First-principles data

- pyrochlore lutetium pyrogermanate [Fd-3m, cubic]: HSE calculated minimum direct energy gap 5.50 eV, calculated E$_{g}$ (with SOC) 5.29 eV, density 8.53 g/cm3, energy relative to the most stable decomposition products 6 meV per atom
- Eu2O(OH)2 [P-3m1]: HSE calculated minimum direct energy gap 1.37 eV
- monoclinic LiAg$_{3}$Mn$_{2}$O$_{6}$ [C2/m, monoclinic]: HSE calculated minimum direct energy gap 2.37 eV
- BiScO3 [C2/c]: GW (G0W0@r²SCAN) calculated minimum direct energy gap 4.40 eV, Z$_{VBM}$ 0.77, QP renormalization factor Z$_{CBM}$ 0.82, calculated E$_{g}$ (with SOC) 3.96 eV, calculated direct band gap with SOC 4.12 eV
- orthorhombic rhodium(III) oxide (Rh$_{2}$O$_{3}$) [Immm, orthorhombic]: HSE calculated minimum direct energy gap 0.92 eV; vs experiment: Rh2O3 (III, Pbca): band gap = 1.2 eV
- trigonal Cd$_{2}$ZnTeSe$_{2}$ [P3m1, trigonal]: HSE calculated minimum direct energy gap 1.51 eV, calculated E$_{g}$ (with SOC) 1.24 eV
- trigonal RbNaPaBr$_{6}$ [P-31c, trigonal]: HSE calculated minimum direct energy gap 3.39 eV
- trigonal AcAuSbH [P3m1, trigonal]: HSE calculated minimum direct energy gap 1.22 eV, calculated E$_{g}$ (with SOC) 0.21 eV, calculated direct band gap with SOC 1.05 eV